compound, symmetry, functional, remark, result
LaAuSb2, P4/nmm, r2SCAN+rVV10, -, interband imaginary permittivity ε″ at 3 eV 15; interband imaginary permittivity ε″ at 5 eV 6.7
LaMg4Ag, P-62m, r2SCAN meta-GGA, -, interband imaginary permittivity ε″ at 0.5 eV 69; interband imaginary permittivity ε″ at 0.75 eV 55; interband imaginary permittivity ε″ at 1 eV 40; interband imaginary permittivity ε″ at 1.25 eV 30; interband imaginary permittivity ε″ at 1.5 eV 27; interband imaginary permittivity ε″ at 2 eV 16
CaAu2SiSe4, I222, r2SCANh, -, computed electronic band gap 1.72 eV
barium zinc niobium oxide (Ba3ZnNb2O9), P-3m1, r2SCAN shifted to the HSE06 gap, -, n_o(589 nm) 2.19; refractive index along the c axis at 589 nm 2.17
CuAuZnGeSe4, I-4, DFT (PBEsol), -, volume per atom 22.7 Å3/atom
europium(III) oxybromide (EuOBr), P4/nmm, r2SCAN+rVV10, -, plasma frequency ω_p 0.40 eV; root-mean-square Fermi velocity 0.77 ×10⁵ m/s; product of electrical resistivity ρ and carrier mean free path λ 261 ×10⁻¹⁶ Ω m²; min. plasma freq. 0.14 eV; ħω_p (max) 0.49 eV; ρ_0λ along the best axis 181 ×10⁻¹⁶ Ω m²
LaCu3Al5, Cmcm, r2SCAN meta-GGA, -, La 5d contribution to N(E_F) in states per eV per La atom 0.51; La 4f contribution to N(E_F) in states per eV per La atom 0.068; Cu 3d contribution to N(E_F) in states per eV per Cu atom 0.037; Al 3p contribution to N(E_F) in states per eV per Al atom 0.16
amorphous 51.2B2O3-42.5MgO-6.3Al2O3 (mol%), -, r2SCAN with HSE06's shift, a learned potential made the glass, computed E_g (Tauc) 6.99 eV; real part of the refractive index at 633 nm 1.573